Computed values

## Zr5Ge3C (10-10) (P63/mcm)
r²SCAN results
work function: 4.34 eV

## LaMgPt4Ga2 (R-3m)
r²SCAN results
plasma frequency: 4.94 eV
rms Fermi velocity: 6.87 ×10⁵ m/s
resistivity times mean free path: 15.0 ×10⁻¹⁶ Ω m²
lowest plasma frequency: 3.56 eV
highest plasma frequency: 5.50 eV
resistivity times mean free path along best axis: 12.5 ×10⁻¹⁶ Ω m²

## CaMg8Cu4 (I4/mmm)
r²SCAN results
mean Bader charge (Ca): 1.30 e
mean Bader charge (Mg): 1.20 e
mean Bader charge (Cu): -2.71 e

## LiMnMoO4F (Cc)
r²SCAN results
volume: 13.7 Å³/atom

## Y3Ni2B2N3 (I4/mmm)
r²SCAN results
shear modulus: 117 GPa
Young's modulus: 291 GPa

## Ta3WMo2, thin (100)-oriented layer, approximately 9 Å thick, indexed in the ordered unit cell, with Ru on the outermost Mo sites
TM results
computed band gap: 0.00 eV

## WTe3O12 (P2)
r²SCAN results
nearest neighbours (W–O): 1.87 Å
nearest neighbours (Te–O): 1.91 Å

## Zr3Ga (Pm-3n)
r²SCAN results
unscreened plasma energy of free electrons: 3.72 eV
lowest plasmon: 16.17 eV
plasmonic quality −ε1/ε2 at 633 nm: 0.26
sunlight absorbed by an opaque piece: 34 %
daylight through a 10 nm film: 21 %
mean interband ε2 from 800 to 2500 nm: 60